Computed values

LaCoIn5 (space group P4/mmm) by r2SCAN => Co–In nearest-neighbor distance 2.73 angstrom, La–In nearest-neighbor distance 3.28 angstrom